huntite-type cerium scandium borate was studied in r2SCAN+U, where its electrons per atom (filled shells, B 2p) equals 1.0, its band centre from the valence band top (filled shells, B 2p) equals -6.35 eV, its electrons per atom (filled shells, O 2p) equals 4.9 and its band centre from the valence band top (filled shells, O 2p) equals -4.65 eV.

Within r²SCAN, Sc2B3C (Pmm2, no. 25) is found to have an electrons per atom (filled shells, Sc 3d) of 1.9, a band centre from the Fermi level (filled shells, Sc 3d) of -2.86 eV, an electrons per atom (filled shells, B 2p) of 2.5, a band centre from the Fermi level (filled shells, B 2p) of -4.51 eV, an electrons per atom (filled shells, C 2p) of 3.3 and a band centre from the Fermi level (filled shells, C 2p) of -5.41 eV.